{"formula": "Cu2NiSn", "sg": "Pmn21", "xc": "PBEsol", "cell volume V [Å³]": 106.2, "number of atoms in the cell": 8}
{"formula": "SrSn2As2", "sg": "P-3m1", "xc": "r2SCAN", "conventional cell volume [Å³]": 149.7, "number of formula units Z": 1}
{"formula": "PbSn5S6", "sg": "C2/m", "xc": "SG4", "unit-cell volume [Å³]": 568.9, "number of atoms in the cell": 24, "volume per atom [Å³]": 23.71}
{"formula": "PtAgRhAl", "sg": "Pmmm", "xc": "LDA", "cell volume (4 atoms) [Å³]": 57.43}
{"formula": "AgHg2GaS4", "sg": "I-42m", "xc": "vdW-DF-cx", "cell volume V (16 atoms) [Å³]": 374.7}
{"formula": "ScGa8V7O24", "sg": "P-3m1", "xc": "r2SCAN+U", "conventional cell volume [Å³]": 417.6, "number of atoms in the cell": 40}
{"formula": "TiRhCoCu", "sg": "F-43m", "xc": "LDA", "unit cell volume [Å³]": 194.6, "number of atoms in the cell": 16}
{"formula": "CdMgSn2O6", "sg": "R3", "xc": "PBE", "cell volume (hexagonal axes) [Å³]": 376.6, "number of formula units Z": 3, "volume per atom [Å³]": 12.55}
{"formula": "CaTi2ZrO6", "sg": "Fm-3m", "xc": "SevenNet-l3i5 (machine-learned potential)", "volume of the unit cell (40 atoms) [Å³]": 467.7}
{"formula": "zinc-blende AlSb", "xc": "PBEsol", "volume of the unit cell (Z = 4) [Å³]": 233.2}
{"formula": "ScAl2BN4", "sg": "Pm", "xc": "r2SCAN", "cell volume V [Å³]": 81.85, "number of atoms in the cell": 8}
{"formula": "Ba5Tm8Zn4O21", "sg": "I4/m", "xc": "r2SCAN", "volume of the conventional unit cell [Å³]": 1041, "number of atoms in the cell": 76}
{"formula": "MoSi2-type FeAl2", "sg": "I4/mmm", "xc": "r2SCAN", "conventional cell volume [Å³]": 75.90, "number of formula units Z": 2, "volume per atom [Å³]": 12.65}
{"formula": "CuGe2O5", "sg": "C2/m", "xc": "r2SCAN", "cell volume V (Z = 20) [Å³]": 1549}
{"formula": "CsCl-type RhGa", "xc": "PBEsol", "unit-cell volume (2 atoms) [Å³]": 26.87}
{"formula": "NpP2", "sg": "P4/nmm", "xc": "PBEsol", "volume of the conventional unit cell (Z = 2) [Å³]": 104.4}
{"formula": "Se", "sg": "C2/m", "xc": "PBE+D3(BJ)", "volume of the unit cell [Å³]": 131.7, "number of atoms in the cell": 6, "volume per atom [Å³]": 21.95}
{"formula": "MoV2N", "sg": "P4/nmm", "xc": "OFR2", "unit cell volume [Å³]": 92.20, "number of formula units Z": 2, "volume per atom [Å³]": 11.52}
{"formula": "VTaC2", "sg": "P-6", "xc": "MACE-MPA-0 (machine-learned potential)", "unit-cell volume [Å³]": 132.7, "number of atoms in the cell": 12}
{"formula": "CaCu5-type SrCu5", "sg": "P6/mmm", "xc": "PBE", "conventional cell volume (6 atoms) [Å³]": 98.17, "volume per atom [Å³]": 16.36}
{"formula": "SnGe", "sg": "Imm2", "xc": "PBEsol", "conventional cell volume [Å³]": 457.1, "number of formula units Z": 8}
{"formula": "Cs2Mo3O10", "sg": "C2/c", "xc": "HSE06", "volume of the unit cell (60 atoms) [Å³]": 1206}
{"formula": "Ti2Cu2GeSiSb2", "sg": "P-4m2", "xc": "r2SCAN+SOC", "volume of the unit cell [Å³]": 135.3, "number of formula units Z": 1}
{"formula": "WAl5", "sg": "R32", "xc": "PBEsol", "unit cell volume (hexagonal axes, Z = 3) [Å³]": 272.9, "volume per atom [Å³]": 15.16}